According to GGA-PBEsol, rhombohedral CaLaNO (space group R3m, rhombohedral) has a static refractive index n(0) averaged over directions of 2.484.
At the GGA-PBEsol level, rhombohedral InAlS3 (indium aluminum sulfide) (space group R3c, rhombohedral) shows a static refractive index n(0) averaged over directions of 2.883.